| formula | symmetry | functional | remark | result |
|---|---|---|---|---|
| PtS₂ | P-3m1 | r²SCAN+rVV10 | doubtful: it relaxed to a cell whose proportions differ from the given one's by over 8% | volume of the conventional unit cell (3 atoms) 56.13 Å³ |
| Mg₂ZnS₃ | Cc | r²SCAN+D3(BJ) | - | volume of the conventional unit cell (Z = 4) 511.0 Å³; volume per atom 21.29 Å³ |